{"compound": "zirconium diselenide (ZrSe₂)", "space_group": "R3̄m", "method": "BEEF-vdW", "unit cell volume (hexagonal axes) [Å³]": 256.5, "number of formula units Z": 3, "volume per atom [Å³]": 28.50}
{"compound": "BST50 (BaSrTi₂O₆)", "space_group": "Amm2", "method": "SevenNet-0+D3(BJ) (machine-learned potential)", "cell volume V (20 atoms) [Å³]": 251.2}
{"compound": "Zr₄RhGe", "space_group": "I422", "method": "SevenNet-0 (machine-learned potential)", "unit-cell volume [Å³]": 241.6, "number of formula units Z": 2}
{"compound": "TaNi₂", "space_group": "Immm", "method": "PET-OMAD-S (machine-learned potential)", "conventional cell volume (6 atoms) [Å³]": 76.61}
{"compound": "Cs₂RbK₂LiBi₂", "space_group": "R3m", "method": "MACE-MPA-0 (machine-learned potential)", "conventional cell volume (hexagonal axes) [Å³]": 1050, "number of formula units Z": 3}
{"compound": "NaAcPb₂S₄", "space_group": "Fmmm", "method": "HSE06", "conventional cell volume [Å³]": 854.5, "number of atoms in the cell": 32, "volume per atom [Å³]": 26.70}
{"compound": "Sc4In4Te3Se5", "space_group": "Cm", "method": "MACE-MPA-0 (machine-learned potential)", "unit cell volume [Å³]": 895.2, "number of atoms in the cell": 32}
{"compound": "YCuSe2", "space_group": "P3m1", "method": "MACE-MPA-0 (machine-learned potential)", "unit cell volume [Å³]": 94.85, "number of formula units Z": 1}
{"compound": "HfVO₄", "space_group": "P4/mmm", "method": "PET-OMat-S (machine-learned potential)", "unit cell volume [Å³]": 60.62, "number of atoms in the cell": 6, "volume per atom [Å³]": 10.10}
{"compound": "InSeCl₇", "space_group": "P1", "method": "r2SCAN+D3(BJ)", "conventional cell volume (18 atoms) [Å³]": 506.2, "volume per atom [Å³]": 28.12}
{"compound": "In2TeSe5", "space_group": "P1", "method": "r2SCAN+rVV10", "conventional cell volume (48 atoms) [Å³]": 1360, "volume per atom [Å³]": 28.34}
{"compound": "wurtzite zinc selenide", "method": "LAK", "unit-cell volume (4 atoms) [Å³]": 95.19}
{"compound": "Ge₄SeS₃", "space_group": "Pm3̄m", "method": "PBEsol", "volume of the conventional unit cell (8 atoms) [Å³]": 157.0}
{"compound": "titanium dioxide (TiO₂)", "space_group": "Fd3̄m", "method": "Buckingham (force field)", "cell volume [Å³]": 611.9, "number of formula units Z": 8}
{"compound": "In₄SbAs₃", "space_group": "P4̄3m", "method": "GFN1-xTB (tight binding)", "cell volume V (8 atoms) [Å³]": 237.8}
{"compound": "Pb₂GeGa₅", "space_group": "P3m1", "method": "r2SCAN", "volume of the unit cell [Å³]": 200.4, "number of formula units Z": 1}